Computed values

According to SevenNet-l3i5 (machine-learned potential), Ba2Y2Li3Ag in I4mm (remark: doubtful: it relaxed to a cell whose proportions differ from the given one's by over 8%) has an arithmetic mean of the Voigt and Reuss shear moduli of 6.53 GPa, a Hill-averaged Young's modulus of 17.73 GPa, a Γ-point frequency of the computational cell's topmost phonon branch of 278.5 cm-1, an E_mix (ref. BaYAg2 and BaYLi2, both P4/mmm) of -13.63 meV atom⁻¹, a Poisson's ratio from the Hill-averaged bulk and shear moduli of 0.358 and a longitudinal sound velocity vl (polycrystalline) of 2.815 km s⁻¹.